Computed values

When Ca2Y2Te5 (P-3m1) is calculated with r2SCAN+rVV10, the volume of the conventional unit cell is 300.8 Å³ and the number of atoms in the cell is 9.

We ran HSE06 on Rb2AuH5 (I4mm) and found that its volume of the conventional unit cell is 323.9 Å³ and its number of atoms in the cell is 16.

When In4TeSe2S (P3m1) is calculated with PBE+D3(BJ), the volume of the conventional unit cell is 242.2 Å³, the number of formula units Z is 1 and the volume per atom is 30.27 Å³.

When V2Cr3 (I4/mmm) is calculated with HSE06, the volume of the conventional unit cell is 117.6 Å³ and the number of atoms in the cell is 10.

When WTiNb2O8 (Pm) is calculated with PET-OMat-S (machine-learned potential), the volume of the conventional unit cell is 143.1 Å³ and the number of atoms in the cell is 12.

When Cd7Se3Te4 (R3m) is calculated with PET-MAD-S 1.6 (machine-learned potential), the volume of the conventional unit cell (hexagonal axes, Z = 3) is 1362 Å³.

When alpha-PbO (P4/nmm) is calculated with rev-vdW-DF2, the volume of the conventional unit cell is 81.94 Å³, the number of atoms in the cell is 4 and the volume per atom is 20.49 Å³.

We ran PBE on La5NiPb3 (P63/mcm) and found that its volume of the conventional unit cell is 579.8 Å³ and its number of formula units Z is 2.

We ran r2SCAN on ZrNbN2 (Pmmn) and found that its volume of the conventional unit cell is 91.05 Å³ and its number of formula units Z is 2.

We ran r2SCAN on BeHg3S4 (P-43m) and found that its volume of the conventional unit cell is 180.8 Å³, its number of formula units Z is 1 and its volume per atom is 22.60 Å³.

We ran r2SCAN on Ti4Cd3 (P6/mmm) (remark: doubtful) and found that its volume of the conventional unit cell (7 atoms) is 131.1 Å³.

We ran PBE0 on monoclinic ZnAs2 and found that its volume of the conventional unit cell (Z = 8) is 565.9 Å³ and its volume per atom is 23.58 Å³.